First-principles data

With r2SCAN+rVV10 shifted to the HSE06 gap, we obtain for As2CdK2Zn [Ibam, #72] a refractive index at long wavelengths of 2.91, an electronic permittivity of 8.46, a refractive index at 589 nm of 3.36, a birefringence at long wavelengths of 0.245, a birefringence at 589 nm of 0.209 and an onset of direct absorption at 1 per μm of 1.32 eV.
Calculations on Pd2AuGa4 [C2/m] with DFT-r2SCAN yield a colour CIELAB (L*) of 82, a colour CIELAB (a*) of 2, a colour CIELAB (b*) of 1 and a colour CIELAB (C*) of 3.
Calculations on La2O6SrZr [R3, #146] with DFT-PBEsol yield an elastic Debye temperature of 378.4 K.
Calculations on the (100) surface plane of Mo6Nb2W [C2/m, #12] (18.2 Å film) with DFT-HSE06 yield a work function of 3.85 eV.
Calculations on CaIrO3-type sodium magnesium trifluoride with DFT-r2SCAN yield a mean Bader basin volume (Na) of 7.8 Å³, a mean Bader basin volume (Mg) of 4.4 Å³ and a mean Bader basin volume (F) of 14.1 Å³.
Calculations on C2H6Br5SeTa [Cmc21, #36] (-0.8% biaxial strain in the (100) plane) with r2SCAN+D3(BJ) yield a hole mass (harmonic mean over directions) of 2.189 m_e, an energy relative to the unstrained cell of 0.197 meV/atom and a mean in-plane stress, positive in tension of -0.167 GPa.
Calculations on C5H9EuN2O8 [C2221, #20] with r2SCAN+rVV10 yield a net magnetic moment of 0.24 μB/atom.
Calculations on As2MgNi7 [I4/mmm, #139] with DFT-r2SCAN (remark: metallic, and in good metals electrons carry most of the heat) yield a bulk over shear modulus of 2.73, a longitudinal sound speed of 5.58 km/s, a transverse sound speed of 2.77 km/s, a mean sound speed of 3.11 km/s, a Debye temperature of 397 K and a minimum lattice thermal conductivity of 1.1 W/(m K).